Compound; Symmetry; Case; Theory; Remark; Result
niobium nitride (100) (Fm-3m)/NbPd3(001) (I4/mmm); -; -; r2SCAN+rVV10; -; "interface separation energy 3.10 J/m2; shortest interatomic distance across the interface 2.07 Å; interfacial contact potential -1.50 eV"
monoclinic LuY3O6; C2; N_O, site 4c at 0.14 0.38 0.26, in the growth that favours it most; r2SCAN with HSE06 band edges; further charges may be stable; "formation energy E_f of the defect with charge +3 for a Fermi level at the top of the valence band -2.08 eV; formation energy E_f of the defect with charge +2 for a Fermi level at the top of the valence band -0.99 eV; formation energy E_f of the defect with charge 0 for a Fermi level at the top of the valence band 2.17 eV; formation energy E_f of the defect with charge -1 for a Fermi level at the top of the valence band 4.59 eV"
double perovskite Ba2DyReO6; -; -; r²SCAN; -; "electron occupation of the 2p subshell per oxygen atom 5.0; band center ε_2p − EF of occupied O states -4.43 eV"
Sb(0001) on Li2CO3(001) (zabuyelite structure); -; -; r2SCAN+rVV10; this method failed a lab check: a work of adhesion's change between two substrates; "work of interfacial separation per unit area 0.21 J/m2; work of adhesion (lesser of the work of separation and twice the metal surface energy) 0.21 J/m2; contact angle 107 deg"
hexagonal Bi2Si3O9; P6_3/m; -; r²SCAN; without LO-TO splitting; highest Γ-point phonon frequency 1078 cm^-1
thiospinel MgCr2S4; -; -; r2SCANh; -; mean atomic volume 19 A^3/atom
monoclinic TlVO2(SO4)·3H2O; P2_1; CB electrons; r2SCAN + spin-orbit coupling; The electrons are so heavy that they may hop rather than move in bands, which the calculation assumes; "maximum S²σ/τ at 300 K 12 ×10¹⁰ W/(m K² s); maximum S²σ/τ at 600 K 15 ×10¹⁰ W/(m K² s); maximum S²σ/τ at 900 K 14 ×10¹⁰ W/(m K² s)"
monoclinic Y4Mg3Mn2; P2/m; -; r²SCAN; -; density of states at the Fermi level 0.82 per eV per atom
Ca2Ru7B8; P42/m; -; r²SCAN; -; "Ca-site Vzz 3.54 ×10²¹ V/m²; ηQ(Ca) 0.36; absolute value of eQV_zz/h at the calcium nucleus 3.50 MHz; highest zero-field quadrupole resonance frequency of the Ca nuclei 0.739 MHz"
orthorhombic Co6Sn5Al; Cmmm; +3.6% biaxial strain in the (010) plane, other dimensions held; MACE-MPA-0 (machine-learned potential); -; "strain-induced change in total energy 24.76 meV atom⁻¹; mean biaxial stress (tension positive) 6.181 GPa"
hexagonal Hg4In2O7; P6_3/mmc; -; r²SCAN; -; ω_max(Γ) without LO-TO splitting 561 cm^-1
monoclinic AgHgAsS3; Cc; -; r2SCAN + spin-orbit coupling; -; "magnitude of the valence-band spin splitting 1 meV; conduction-band spin splitting Δc 0.00 meV; spin-splitting coefficient α for conduction electrons 0.08 eV Å"
monoclinic C4H14Cl2NO8Sm; P2_1; -; r2SCAN+rVV10; -; "electron occupation of the 2p subshell per carbon atom 2.4; centroid of the occupied C 2p PDOS (E_VBM = 0) -4.92 eV; electron occupation of the 2p subshell per oxygen atom 4.8; centroid of the occupied O 2p PDOS (E_VBM = 0) -3.10 eV; electron occupation of the 3p subshell per chlorine atom 5.6; centroid of the occupied Cl 3p PDOS (E_VBM = 0) -0.49 eV"
Cs2Cd2S3; C2/m; -; r2SCAN+rVV10; -; total magnetic moment per atom 0.0 μ_B/atom
orthorhombic LaFe2SiC; Cmcm; -; r²SCAN; -; "average Bader volume of La 18.9 Å3; average Bader volume of Fe 12.8 Å3; average Bader volume of Si 17.8 Å3; average Bader volume of C 13.2 Å3"
orthorhombic LaPt; Cmcm; -; PBEsol + spin-orbit coupling; -; room-temperature resistivity 19 μΩ-cm
Rb3PtH5; P4/mbm; -; r²SCAN; -; cohesive energy with SOC 2.54 eV/atom
Ga2SiO4; Pna21; -; r²SCAN; -; formation energy -2.2 eV/atom
(In2O3)0.333(SnO2)0.333(ZnO)0.253(WO3)0.08 glass; -; -; r²SCAN; a learned potential made the glass; ε(0) 16.769
BaAu2F12; P-4m2; -; r2SCAN+rVV10; -; "E_exfol 9.5 meV/Å²; per-atom exfoliation energy 24 meV atom⁻¹; exfoliation energy without layer relaxation 11.8 meV/Å²; ionisation energy I of the free-standing layer 10.48 eV"
rhombohedral Bi2MgMnO6; R3; -; r2SCAN+U; -; "energy above hull (E_hull) 11 meV atom⁻¹; ρ 8.24 g/cc; heat of formation with spin-orbit effects included -1.775 eV/atom"
C4F4S3; P-1; -; HSE06+D3(BJ); without LO-TO splitting; highest Γ-point phonon frequency 1581 cm^-1
hexagonal Ga5O7(OH); P6_3mc; -; r²SCAN; -; "mean phonon frequency ⟨ω⟩ for Ga atoms 241 cm^-1; mean phonon frequency ⟨ω⟩ for O atoms 489 cm^-1; mean phonon frequency ⟨ω⟩ for H atoms 1585 cm^-1"
Pt2Te; P63/mmc; -; r²SCAN; -; "mean phonon frequency ⟨ω⟩ for Pt atoms 108 cm^-1; mean phonon frequency ⟨ω⟩ for Te atoms 128 cm^-1"